Simulation summary

Within HSE06, KGeBrF2 [P2_1/m] is found to have a computed bandgap energy of 4.55 eV.

Within r2SCAN+rVV10, TlPu2I6 [P-31m] is found to have a size of the spin moment per plutonium atom with spin-orbit interaction included of 5.13 μ_B and a total spin mag. moment incl. SO coupling of 10.73 μB per formula unit.

Within EAM (force field), FeCo4Pd [P3m1] is found to have a min. optical phonon freq. at Γ (imag. as negative) of 57.21 cm-1.

Within r2SCAN, LiScVO4 [Imma] is found to have a heat of formation of -2.97 eV atom⁻¹.

LiAgB2S4 [I-4] was studied in PET-MAD-S 1.6 (machine-learned potential), where its average volume per atom equals 15.5 Å³ per atom.

Electrons in hexagonal Li2O2 [P63/mmc] was studied in r2SCAN + spin-orbit coupling, where its S (900 K, doping 1e+18 cm⁻³) equals -686 uV/K, its S (900 K, doping 1e+19 cm⁻³) equals -488 uV/K, its S (900 K, doping 1e+20 cm⁻³) equals -293 uV/K and its S (900 K, doping 1e+21 cm⁻³) equals -125 uV/K.

Within r2SCAN, Bi23IrO36 [P1] is found to have a heat of formation of -1.23 eV atom⁻¹.

Within r2SCAN, PdAuAgSn2 [P3m1] is found to have a heat of formation of -0.11 eV atom⁻¹.

Ti3Zn3C [Fd-3m] was studied in r2SCAN, where its electric field gradient V_zz at Ti equals -7.43 ×10²¹ V/m², its (V_xx − V_yy)/V_zz at the Ti site equals 0.13, its Ti quadrupolar coupling constant C_Q (absolute value) equals 44.4 MHz, its highest Ti NQR frequency equals 9.49 MHz, its electric field gradient V_zz at C equals -0.27 ×10²¹ V/m² and its (V_xx − V_yy)/V_zz at the C site equals 0.00.

Within r2SCAN+rVV10, Ca7Bi3O2 [Cmmm] is found to have an ε_1 at 633 nm of 11 and an ε″(633 nm) of 3.3.

Within r2SCAN, MgGaSn2 [P4/mmm] is found to have a PDOS(E_F) of gallium 4s orbitals per eV per atom of Ga of 0.13, a PDOS(E_F) of gallium 4p orbitals per eV per atom of Ga of 0.21, a PDOS(E_F) of tin 5s orbitals per eV per atom of Sn of 0.075 and a PDOS(E_F) of tin 5p orbitals per eV per atom of Sn of 0.44.

Pt5Au3 [Cmmm] was studied in r2SCAN, where its shear elastic modulus equals 42.1 GPa, its modulus of elasticity equals 119 GPa, its Poisson's ratio σ equals 0.41, its theoretical density equals 20.2 g/cm3, its bulk modulus equals 221 GPa and its elastic anisotropy index Aᵁ equals 0.97.

Within r2SCAN, RbZnScF6 [Imma] is found to have a Zn quadrupolar coupling constant C_Q (absolute value) of 12.9 MHz, a highest Zn NQR frequency of 3.83 MHz, an electric field gradient V_zz at Sc of 2.39 ×10²¹ V/m², a (V_xx − V_yy)/V_zz at the Sc site of 0.89, a Sc quadrupolar coupling constant C_Q (absolute value) of 12.7 MHz and a highest Sc NQR frequency of 2.49 MHz.

K4Mn3SnCl12 [Im-3m] was studied in r2SCAN+U+rVV10, where its largest spin magnetic moment in an atom-centered sphere equals 4.40 μ_B.

Within r2SCAN, La2(CN2)NCl [Cmmm] (at T = 300 K) is found to have a lattice thermal conductivity along the a axis of 2.4 W/(m·K), a κ_lat (b axis) of 2.6 W/(m·K) and a LTC along the c-axis of 6.0 W/(m·K).

Aluminum replacing gallium in Hf2FeIr2CoGa2 [P-4m2] (doped with 25% aluminum) was studied in PBEsol, where its DOS near E_F (about ±0.4 eV) equals 0.416 states/eV per atom, its spin polarization ratio near the Fermi energy equals 1.59 %, its net spin magnetic moment per cell equals 1.633 μ_B and its highest spin magnetic moment among all atomic sites equals 0.961 μ_B.

YMgNi4 [F-43m] was studied in r2SCAN, where its ⟨V_Bader⟩(Y) equals 14.3 Å³, its ⟨V_Bader⟩(Mg) equals 6.0 Å³ and its ⟨V_Bader⟩(Ni) equals 15.9 Å³.

CdIrTeO6 [P-31c] was studied in r2SCAN, where its average spin moment per Ir atom including induced moments equals 1 μ_B.

Ba2YWO6 [P4_2/m] was studied in r2SCAN+U, where its size of the spin moment per tungsten atom with spin-orbit interaction included equals 0.42 μ_B and its total spin mag. moment incl. SO coupling equals 0.97 μB per formula unit.

Within r2SCAN, the (11-22) surface of Ta2Cr3Si [P63/mmc] (no spin) is found to have a specific surface energy of 3.31 J/m2.

Ba8RhAu2Sn [P2/m] was studied in r2SCAN, where its ⟨V_Bader⟩(Ba) equals 44.3 Å³, its ⟨V_Bader⟩(Rh) equals 46.4 Å³, its ⟨V_Bader⟩(Au) equals 57.5 Å³ and its ⟨V_Bader⟩(Sn) equals 75.3 Å³.

Within r2SCAN+rVV10, a film of anti-Ruddlesden–Popper Ca4Bi2O (001) on tetragonal FeF2 (001) is found to have a work of separation (WoS) of 1.69 J/m2, a smallest cross-interface atomic separation of 2.27 Å and an interfacial dipole shift of 0.318 eV.

NaMgAuTe2 [P2/c] was studied in r2SCAN+rVV10, where its heat of formation equals -0.72 eV atom⁻¹.

Sn vacancy in Mg2SnGeN4 [Pmn21] was studied in HSE06 (remark: further charges may be stable), where its transition level (4+/3+) above E_v equals 0.25 eV, its transition level (4+/3+) below E_c equals 2.48 eV, its triple donor level (3+/2+) above E_v equals 0.67 eV, its triple donor level (3+/2+) below E_c equals 2.06 eV, its double donor level (2+/1+) above E_v equals 1.57 eV and its double donor level (2+/1+) below E_c equals 1.16 eV.